r2SCAN run on Ge3Mg5O12Zn [P1] finished: unit cell volume = 559.2 Å³, number of formula units Z = 2, volume per atom = 13.32 Å³
r2SCAN+rVV10 run on Ag2Mg2TeO6 [C2/m] finished: cell volume = 298.5 Å³, number of atoms in the cell = 22
PBEsol run on I4KLi2Na [I-42m] finished: conventional cell volume = 648.0 Å³, number of formula units Z = 2
r2SCAN+U run on FeTaO4 [Pna21] finished: volume of the unit cell = 262.8 Å³, number of atoms in the cell = 24